First-principles data

r²SCAN+SOC gives ThLi₂Rb₂Se₄ in C2/m a valence spin splitting of 0.00 meV, a valence spin splitting coefficient α of 0.00 eV Å, a conduction spin splitting of 0.00 meV and a conduction spin splitting coefficient α of 0.00 eV Å.

r²SCAN+SOC predicts that CdTlNaCl₆ in P3̄1c has a valence spin splitting of 0.00 meV, a valence spin splitting coefficient α of 0.00 eV Å, a conduction spin splitting of 0.00 meV and a conduction spin splitting coefficient α of 0.00 eV Å.

r²SCAN+SOC gives Ga₄CdSb₄Se in R3m a valence spin splitting of 0.00 meV and a conduction spin splitting of 0.00 meV.

r²SCAN+SOC predicts that PbGaCl3 in C2/m has a valence spin splitting of 0.00 meV, a valence spin splitting coefficient α of 0.00 eV Å, a conduction spin splitting of 0.00 meV and a conduction spin splitting coefficient α of 0.00 eV Å.

r²SCAN+SOC gives C₈H₇N₃O in P2₁/c a valence spin splitting of 0.00 meV, a valence spin splitting coefficient α of 0.00 eV Å, a conduction spin splitting of 0.00 meV and a conduction spin splitting coefficient α of 0.00 eV Å.

r²SCAN+SOC gives Bi₂Ba₃ in P3̄m1 a valence spin splitting of 0.00 meV, a valence spin splitting coefficient α of 0.00 eV Å, a conduction spin splitting of 0.00 meV and a conduction spin splitting coefficient α of 0.00 eV Å.

r²SCAN+SOC gives AcSbOS₂ in P4/nmm a valence spin splitting of 0.00 meV, a valence spin splitting coefficient α of 0.00 eV Å, a conduction spin splitting of 0.00 meV and a conduction spin splitting coefficient α of 0.00 eV Å.

r²SCAN+SOC predicts that SbAsTe₃ in C2/m has a valence spin splitting of 0.00 meV, a valence spin splitting coefficient α of 0.00 eV Å, a conduction spin splitting of 0.00 meV and a conduction spin splitting coefficient α of 0.00 eV Å.